Computed values

Calculations on Li4SrAs2 (space group R-3m) with r²SCAN yield a unit cell volume (hexagonal axes, Z = 3) of 403.4 Å³.

With PBE+U, we obtain for perovskite CrTmO3 a unit cell volume (Z = 4) of 222.0 Å³.

With r²SCAN, we obtain for Cr2ScKO8 (space group #147) a volume of the conventional unit cell (12 atoms) of 193.6 Å³.

Calculations on orthorhombic MgGeN2 (space group #33) with r²SCAN yield a cell volume V (Z = 4) of 188.2 Å³.

With PET-OMat-S (machine-learned potential), we obtain for kesterite Ag2ZnGeS4 (space group I-4) a cell volume V (Z = 2) of 353.0 Å³.

With r²SCAN, we obtain for CaPt5Zn2 (space group I4/mmm) a unit cell volume (Z = 2) of 249.1 Å³.

With vdW-DF-C09, we obtain for In4Se3S (space group #156) a unit-cell volume of 227.9 Å³ and a number of formula units Z of 1.

With r²SCAN, we obtain for Hf2SrO5 (space group #65) a unit cell volume of 219.8 Å³ and a number of atoms in the cell of 16.